Formula  Space group  Case  Functional  Remark  Result
MoSeTe on MoTeS  -  -  r2SCAN+rVV10 with HSE06 band edges  unreliable, as it has next to no gap; this method failed a lab check: barrier for holes  valence band offset ΔE_v (positive if lower in MoSeTe) -1.091 eV
SrS(100)/PdSe2(001) stack  -  -  r2SCAN+rVV10  -  ideal work of separation 0.43 J m-2; shortest interfacial contact distance 3.25 Å; interface dipole potential step ΔV -0.43 eV
Ba2Ag2SeSF2  P4mm  -  r2SCAN  without LO-TO splitting  top zone-centre optical mode 283 cm⁻¹
NaLa2TaO6  P21/c  -  HSE06  -  calculated E_gap 5.70 eV
BaCa2MgTe4  Cmcm  -  r2SCAN+rVV10  -  electron mass parallel to the a-axis 0.26 m₀; electron m* (∥ b) 0.52 m₀; electron effective mass along the c axis 0.63 m₀
NdSiBO5  P3_1  -  HSE06  -  atomic volume 11.1 A^3/atom
KScSn2Cl8  P-1  -  r2SCAN+rVV10  -  calculated E_gap 3.28 eV
WN2  Fd-3m  Ta substituting for W, 1 in 8  PET-OMat-S (machine-learned potential)  -  energy of substitution -0.52 eV
Co3(BO3)2  P2_12_12  -  r2SCAN+U  -  electric field gradient V_zz at B 2.87 ×10²¹ V/m²; quadrupole asymmetry parameter for boron 0.03; magnitude of e²qQ/h at the B site 2.82 MHz; B NQR frequency ν_NQR (highest line) 1.41 MHz
C10H10AuN2S8  P-1  -  r2SCAN+rVV10  -  C 2p electron count per atom (filled states) 2.7; normalized first moment of the occupied C 2p projected density of states about the VBM -6.00 eV; S 3p electron count per atom (filled states) 4.0; normalized first moment of the occupied S 3p projected density of states about the VBM -4.06 eV
PdRhSe3  R-3  -  r2SCAN  -  imaginary part of the interband dielectric function at 0.5 eV 50; imaginary part of the interband dielectric function at 0.75 eV 44; imaginary part of the interband dielectric function at 1 eV 34; imaginary part of the interband dielectric function at 1.25 eV 26; imaginary part of the interband dielectric function at 1.5 eV 23; imaginary part of the interband dielectric function at 2 eV 20
Li4CrRhO6  P1  -  r2SCAN+U  -  average Bader volume of Li 2.9 Å³; average Bader volume of Cr 6.7 Å³; average Bader volume of Rh 10.6 Å³; average Bader volume of O 12.6 Å³